r²SCAN gives Ba2BiPt in Fm-3m, no. 225 a magnetic moment of 0.42 μB/formula unit.
r2SCAN+rVV10 predicts that AsMn2TeTl in I4mm, no. 107 has a magnetic moment of 0.00 μB per formula unit.
PBEsol+SOC predicts that inverse Heusler Co2GaNi (remark: another spin order may be lower) has a magnetic moment of 3.06 μB per formula unit.
PBEsol+SOC predicts that NiPt in R-3m, no. 166 has a total spin moment of 0.93 μB per formula unit.
r²SCAN gives Al3MnSi2Y3 in P-62m, no. 189 (remark: not the ground state) a magnetic moment per formula unit of 2.49 μB.
r²SCAN gives Mn2Pt3Sb3Ti in C222, no. 21 a total magnetic moment of 9.0 μB/formula unit.
r²SCAN predicts that CuGa3Tb3 in C2/m, no. 12 (remark: 4f moments left out) has a magnetic moment of 0.00 μB per formula unit.
r²SCAN predicts that In4O7Rb2 in P-31m, no. 162 has a net moment per formula unit of 0.00 μB.
r²SCAN predicts that CuFeO4Zn2 in P-3m1, no. 164 has a magnetic moment of 0.00 μB per formula unit.
r²SCAN predicts that NaNiCl4 in Fdd2 has a total magnetic moment of 1.00 μB per formula unit.
r²SCAN gives Ni2ScZr3 in Fmm2, no. 42 a magnetic moment of 0.00 μB per formula unit.
r²SCAN predicts that Al4CaCo2Si3 in P-3m1, no. 164 has a total magnetic moment of 0.00 μB per formula unit.